Calculated properties

| formula | space group | method | result |
|---|---|---|---|
| Cu2Ti | Cmcm | AM05 | cell volume V 154.4 Å³; number of formula units Z 4 |
| Mg₃Zn₃S₂TeSe₃ | Cm, No. 8 | HSE06 | volume of the conventional unit cell 588.2 Å³; number of atoms in the cell 24 |
| SrGaSiH | P3m1, No. 156 | r2SCAN | cell volume 74.92 Å³; number of formula units Z 1 |
| Al2TeS4 | I4/m | r2SCAN | unit cell volume (14 atoms) 334.7 Å³ |
| CdSnAsP | I2₁2₁2₁, No. 24 | r2SCAN | unit-cell volume (Z = 4) 430.2 Å³ |
| Cs₃Ag₃Bi₂ | P-6m2, No. 187 | r2SCAN | unit cell volume (Z = 1) 333.5 Å³ |
| β1-Ni₃Si | - | LDA | volume of the unit cell 40.26 Å³; number of formula units Z 1 |
| MgCu₂ | Fd-3m, No. 227 | PET-OMat-S (machine-learned potential) | volume of the conventional unit cell (Z = 8) 345.1 Å³ |
| V₃Mo₃Ge₂ | R32, No. 155 | HSE06 | cell volume V (hexagonal axes, Z = 3) 332.9 Å³ |
| K₂MnReF₁₂ | R-3m, No. 166 | PBEsol | conventional cell volume (hexagonal axes) 707.3 Å³; number of formula units Z 3 |
| YGaN2 | R-3m | PBEsol | unit cell volume (hexagonal axes) 141.6 Å³; number of formula units Z 3 |
| HfSnO4 | P2/c | r2SCAN | conventional cell volume 145.1 Å³; number of atoms in the cell 12; volume per atom 12.09 Å³ |